When LiClO4 (Pnma, No. 62) is calculated with r2SCAN, the volume of the conventional unit cell is 283.0 Å³ and the number of formula units Z is 4.
When HgMg2Te3 (Imm2, No. 44) is calculated with r2SCAN, the volume of the conventional unit cell is 411.8 Å³, the number of formula units Z is 2 and the volume per atom is 34.32 Å³.
We ran r2SCAN+rVV10 on MoSe (I4/mmm, No. 139) and found that its volume of the conventional unit cell is 162.4 Å³ and its number of formula units Z is 4.
We ran OFR2 on La2PtPd (Fm-3m) and found that its volume of the conventional unit cell is 379.8 Å³ and its number of atoms in the cell is 16.
When Zr2GeO6 (P2_1/c, No. 14) is calculated with r2SCAN, the volume of the conventional unit cell (36 atoms) is 400.0 Å³.
When Ni2AsBr (P-6m2, No. 187) is calculated with PBE, the volume of the conventional unit cell is 67.10 Å³ and the number of formula units Z is 1.
When Mn7Ni5F24 (P312, No. 149) is calculated with r2SCAN+U, the volume of the conventional unit cell is 431.6 Å³ and the number of formula units Z is 1.
We ran r2SCAN+rVV10 on Sr3SbAs (P2_1/c, No. 14) and found that its volume of the conventional unit cell is 702.2 Å³ and its number of atoms in the cell is 20.
When Sn2Cd2C3 (R3m, No. 160) is calculated with PBEsol, the volume of the conventional unit cell (hexagonal axes, 21 atoms) is 348.2 Å³ and the volume per atom is 16.58 Å³.
We ran HSE06 on AgCu2 (Cmcm) and found that its volume of the conventional unit cell is 168.1 Å³ and its number of atoms in the cell is 12.
When AgNiAu2 (F-43m, No. 216) is calculated with r2SCAN, the volume of the conventional unit cell (Z = 4) is 253.0 Å³.
We ran rev-vdW-DF2 on Zr3Sb (Pm-3m, No. 221) and found that its volume of the conventional unit cell is 86.89 Å³, its number of formula units Z is 1 and its volume per atom is 21.72 Å³.
When RuAuZn2 (P4/mmm) is calculated with LDA, the volume of the conventional unit cell is 54.78 Å³ and the number of atoms in the cell is 4.
We ran PBEsol on AlMnGe (Pnma, No. 62) and found that its volume of the conventional unit cell (Z = 4) is 154.3 Å³.
We ran r2SCAN+rVV10 on Cs2KCuF6 (Fm-3m) and found that its volume of the conventional unit cell is 698.5 Å³ and its number of formula units Z is 4.
We ran PBEsol on Sn3CuAu2 (P-3m1, No. 164) and found that its volume of the conventional unit cell is 253.0 Å³ and its number of atoms in the cell is 12.
When K2AuAgS2 (C2/m) is calculated with r2SCAN+D3(BJ), the volume of the conventional unit cell (Z = 2) is 351.0 Å³.
We ran r2SCAN on PtNiCoTa (Pmmm, No. 47) and found that its volume of the conventional unit cell (Z = 1) is 52.80 Å³.
We ran PBE+D3(BJ) on PtSSe (P-3m1, No. 164) and found that its volume of the conventional unit cell (Z = 2) is 111.1 Å³.
We ran r2SCAN+rVV10 on La2RbO2 (I4/mmm, No. 139) and found that its volume of the conventional unit cell (10 atoms) is 363.3 Å³.
We ran rev-vdW-DF2 on Al4Pd2Sc3 (P-6, No. 174) and found that its volume of the conventional unit cell is 161.1 Å³ and its number of atoms in the cell is 9.
We ran PBEsol on Ca6Si2SO (C2/m, No. 12) and found that its volume of the conventional unit cell (20 atoms) is 473.4 Å³.
We ran r2SCAN on Ga3Ti5 (P6_3/mcm, No. 193) and found that its volume of the conventional unit cell (Z = 2) is 263.2 Å³ and its volume per atom is 16.45 Å³.
When PbSnIn2Ag8Sb4 (Cmmm, No. 65) is calculated with SevenNet-l3i5 (machine-learned potential), the volume of the conventional unit cell (Z = 2) is 756.3 Å³.